DFT results

We ran PBEsol on Cs4CdZnSi2 (space group C2/m) and found that its heat of formation is -0.02 eV/atom. When CrAlSbO₆ (space group P-42₁m, tetragonal) is calculated with r2SCAN, the heat of formation is -2.24 eV/atom. When Cu₆Zn₂MgBa₃ (space group C2/m, monoclinic) is calculated with HSE06 (remark: doubtful: it includes the strain energy of another functional's geometry), the heat of formation is -0.10 eV/atom. When Ga₅NP₃As (space group R3m, rhombohedral) is calculated with LDA (remark: doubtful: it includes the strain energy of another functional's geometry), the heat of formation is -0.31 eV/atom.